Simulation summary

DyPtSi3 (space group I4mm)
functional: MACE-MPA-0 (machine-learned potential)
unit cell volume (10 atoms): 175.4 Å³
volume per atom: 17.54 Å³

AlCrTa<sub>2</sub>O<sub>8</sub> (space group Imm2)
functional: HSE06 hybrid DFT
volume of the conventional unit cell (Z = 2): 253.4 Å³

KTl<sub>2</sub>InBr<sub>6</sub> (space group R-3)
functional: r2SCAN+rVV10
unit cell volume (hexagonal axes): 1042 Å³
number of formula units Z: 3
volume per atom: 34.74 Å³

La<sub>2</sub>Pd<sub>4</sub>Zn<sub>5</sub> (space group Fmmm)
functional: r2SCAN meta-GGA
unit cell volume (44 atoms): 832.9 Å³